Formula; Space group; Functional; Co RMS displacement per axis at 298 K [Å]; Sb RMS displacement per axis at 298 K [Å]; As RMS displacement per axis at 298 K [Å]; O RMS displacement per axis at 298 K [Å]
CoSbAsO6; P-31c; r²SCAN+U; 0.073; 0.058; 0.056; 0.071